Calculated properties

We ran r2SCAN+rVV10 on Sn2HgSe3 [#160] and found that its magnetic moment is 0.00 μB/formula unit.
When PSBr3 [Pa-3] is calculated with r2SCAN+D4, the net moment is 0.00 μB per formula unit.
We ran r2SCAN on Fe3VTa2 [#194] and found that its total spin moment is 0.00 μB per formula unit.
We ran LDA on MnNa4SiF12 [#166] (remark: another spin order may be lower) and found that its net moment is 3.00 μB/formula unit.
When ZnNiBaBr6 [#149] is calculated with RS-DDH (remark: another spin order may be lower), the total magnetic moment per formula unit is 2.00 μB.
We ran r2SCAN+rVV10 on Ga2BAsS2 [#156] and found that its total spin moment is 0.00 μB/formula unit.
When Y3N2 [#166] is calculated with r2SCAN+rVV10 (remark: the magnetic order is undecided), the net magnetic moment is 0.17 μB/formula unit.
When Zr4PSBr4 [#6] is calculated with LDA, the net magnetic moment is 0.00 μB/formula unit.
When CuGeAsS [#29] is calculated with r2SCAN, the net moment is 0.00 μB per formula unit.
When Mg2Ta2O5 [P-3m1] is calculated with r2SCAN, the net magnetic moment is 0.00 μB per formula unit.
When NiIrBa2O6 [#225] is calculated with TM (remark: other calculations of this phase find no net moment), the total spin moment is 5.0 μB per formula unit.
When Cu4Tm3Si4 [#71] is calculated with r2SCAN (remark: 4f moments left out), the magnetic moment per formula unit is 0.00 μB.
When SnPdRhGd [#216] is calculated with PBE, the magnetic moment is 0.00 μB/formula unit.
We ran HSE06 on Cu3Al2NiO6 [C2/m] (remark: another spin order may be lower) and found that its total spin moment per formula unit is 1.00 μB.
We ran AM05 on In3Mn2 [#83] (remark: not the ground state) and found that its net moment is 7.30 μB/formula unit.
When Zn2SrSb2 [#62] is calculated with r2SCAN+rVV10, the net magnetic moment is 0.00 μB per formula unit.